First-principles data

* monoclinic intermetallic LaLu3Co2Sn5 (Cm): HSEsol unit cell volume (22 atoms) 491.2 Å³
* tetragonal intermetallic W2MnPtNi2 (P4mm): PBEsol unit cell volume 78.95 Å³, number of formula units Z 1
* tetragonal ZnBe4Se2Te3 (I-4m2): MACE-MPA-0 (machine-learned potential) unit cell volume (Z = 2) 437.8 Å³
* orthorhombic ordered Mg0.6Zn0.4 (Immm): r²SCAN unit cell volume (10 atoms) 190.7 Å³
* cubic intermetallic CdMnAu2 (Fm-3m): SevenNet-l3i5 (machine-learned potential) unit cell volume (Z = 4) 290.1 Å³, volume per atom 18.13 Å³
* hexagonal intermetallic BaRu3Ni2 (P6/mmm): PBEsol unit cell volume (Z = 1) 97.36 Å³
* tetragonal LaMnSiF (P4/nmm): r²SCAN+rVV10 unit cell volume (8 atoms) 144.3 Å³
* Y4CuAg3Sn2 (Cm): SevenNet-0 (machine-learned potential) unit cell volume 466.0 Å³, number of atoms in the cell 20, volume per atom 23.30 Å³